We ran r²SCAN on monoclinic PbZrO₃ (P2₁/c, no. 14) (300 K) and found that its phonon thermal conductivity is 2.8 W/mK, its lattice thermal conductivity κl in the absence of isotopic disorder is 2.8 W/mK, its polycrystalline lattice thermal conductivity (100 nm grain size) is 2.1 W/mK, its thermal diffusivity α (lattice only) is 1.2 mm²/s, its isochoric heat capacity Cv is 2.29 MJ/(m³ K) and its anharmonic linewidth/frequency (heat-capacity-weighted, %) is 3.3. When PbZrO3 (Pbam) is measured, the thermal conductivity is 0.0136 W/(cm K), or 1.36 W/(m K) (ceramic, 345.2 K, 74.5% dense, measured in vacuum).

When α-Ge₃N₄ (600 K) is calculated with r²SCAN, the a-axis lattice thermal conductivity is 17 W/mK, the b-direction phonon thermal conductivity kph is 17 W/mK and the κ_lat (c axis) is 27 W/mK.

We ran r²SCAN on beta-LaB₅O₉ (600 K) and found that its a-axis lattice thermal conductivity is 2.8 W/mK, its b-direction phonon thermal conductivity kph is 1.8 W/mK and its κ_lat (c axis) is 2.6 W/mK.

When cubic Zr₃Pd₃Sb₄ (I4̄3d, no. 220) (600 K) is calculated with r²SCAN, the phonon thermal conductivity is 1.1 W/mK, the lattice thermal conductivity κl in the absence of isotopic disorder is 1.1 W/mK, the polycrystalline lattice thermal conductivity (100 nm grain size) is 0.92 W/mK, the thermal diffusivity α (lattice only) is 0.56 mm²/s, the isochoric heat capacity Cv is 1.96 MJ/(m³ K) and the anharmonic linewidth/frequency (heat-capacity-weighted, %) is 2.5.

When monoclinic YbCuW₂O₈ (P2/c, no. 13) (300 K) is calculated with r²SCAN, the a-axis lattice thermal conductivity is 2.6 W/mK, the b-direction phonon thermal conductivity kph is 1.0 W/mK and the κ_lat (c axis) is 1.8 W/mK.

We ran r²SCAN on Sr2MnN3 (P-1) (at 600 K) and found that its phonon thermal conductivity is 1.9 W/mK, its lattice thermal conductivity κl in the absence of isotopic disorder is 1.9 W/mK, its polycrystalline lattice thermal conductivity (100 nm grain size) is 1.6 W/mK, its thermal diffusivity α (lattice only) is 0.77 mm²/s, its isochoric heat capacity Cv is 2.50 MJ/(m³ K) and its anharmonic linewidth/frequency (heat-capacity-weighted, %) is 4.6.

We ran r2SCAN+U on trigonal FeGaTeO₆ (P3̄1c, no. 163) (300 K) and found that its phonon thermal conductivity is 9.2 W/mK, its lattice thermal conductivity κl in the absence of isotopic disorder is 9.3 W/mK, its polycrystalline lattice thermal conductivity (100 nm grain size) is 6.0 W/mK, its thermal diffusivity α (lattice only) is 3.2 mm²/s, its isochoric heat capacity Cv is 2.85 MJ/(m³ K) and its anharmonic linewidth/frequency (heat-capacity-weighted, %) is 1.5.

When monoclinic K₂MoO₂S₂ (C2/c, no. 15) (300 K) is calculated with r2SCAN+rVV10, the phonon thermal conductivity is 1.0 W/mK, the lattice thermal conductivity κl in the absence of isotopic disorder is 1.1 W/mK, the polycrystalline lattice thermal conductivity (100 nm grain size) is 0.92 W/mK, the thermal diffusivity α (lattice only) is 0.66 mm²/s, the isochoric heat capacity Cv is 1.58 MJ/(m³ K) and the anharmonic linewidth/frequency (heat-capacity-weighted, %) is 4.3.

We ran r²SCAN on Ca2Si9B36C (Cm) (at 600 K) (remark: metallic, and in good metals electrons carry most of the heat; the lattice part leaves out scattering by electrons, so may be too high) and found that its a-axis lattice thermal conductivity is 14 W/mK, its b-direction phonon thermal conductivity kph is 11 W/mK and its κ_lat (c axis) is 14 W/mK.

When cubic MnGaCr₄S₈ (F4̄3m, no. 216) (600 K) is calculated with r²SCAN (remark: metallic, and in good metals electrons carry most of the heat; the lattice part leaves out scattering by electrons, so may be too high), the phonon thermal conductivity is 5.0 W/mK, the lattice thermal conductivity κl in the absence of isotopic disorder is 5.0 W/mK, the polycrystalline lattice thermal conductivity (100 nm grain size) is 3.2 W/mK, the thermal diffusivity α (lattice only) is 2.3 mm²/s, the isochoric heat capacity Cv is 2.21 MJ/(m³ K) and the anharmonic linewidth/frequency (heat-capacity-weighted, %) is 1.9.

We ran r²SCAN on Cu3VSe2S2 (Cmm2) (at 600 K) and found that its a-axis lattice thermal conductivity is 3.8 W/mK, its b-direction phonon thermal conductivity kph is 3.7 W/mK and its κ_lat (c axis) is 3.6 W/mK.

When Ca5Ga2N4 (Cmce) (at 300 K) is calculated with r²SCAN (remark: metallic, and in good metals electrons carry most of the heat; the lattice part leaves out scattering by electrons, so may be too high), the phonon thermal conductivity is 4.9 W/mK, the lattice thermal conductivity κl in the absence of isotopic disorder is 5.0 W/mK, the polycrystalline lattice thermal conductivity (100 nm grain size) is 3.1 W/mK, the thermal diffusivity α (lattice only) is 2.4 mm²/s, the isochoric heat capacity Cv is 2.02 MJ/(m³ K) and the anharmonic linewidth/frequency (heat-capacity-weighted, %) is 1.7.